Cu₂Ag₃Co in C2/m
functional: PBEsol
cell volume: 167.3 Å³
number of formula units Z: 2

ordered Sn₀.₂₅Ge₀.₁₂₅Si₀.₆₂₅ in P3m1
functional: r2SCAN
cell volume: 191.0 Å³
number of atoms in the cell: 8

Re3Co3Pt2 in P-6m2
functional: LDA
cell volume (8 atoms): 102.9 Å³
volume per atom: 12.86 Å³

In₂AgLiSe₄ in C2
functional: r2SCAN
cell volume: 435.3 Å³
number of formula units Z: 2

TaRuNiCu in Pmmm
functional: HISS
cell volume (4 atoms): 52.10 Å³

Ga₅As₂Sb₃ in I4̄m2
functional: r2SCAN
cell volume: 526.5 Å³
number of formula units Z: 2

NiLa in Cmcm
functional: PBE
cell volume: 184.5 Å³
number of formula units Z: 4

ScZnRbTe₃ in Cmcm
functional: r2SCAN+rVV10
cell volume (Z = 4): 761.0 Å³

LiInSe2 in Pna21
functional: r2SCAN+rVV10
cell volume (Z = 4): 415.7 Å³
volume per atom: 25.98 Å³

Al₁₁La in I4₁/amd
functional: r2SCAN
cell volume (48 atoms): 868.3 Å³
volume per atom: 18.09 Å³

EuNaAs in P6̄2m
functional: r2SCAN
cell volume (Z = 3): 232.1 Å³

GaPd₃La₃ in C2/m
functional: r2SCAN
cell volume (28 atoms): 682.6 Å³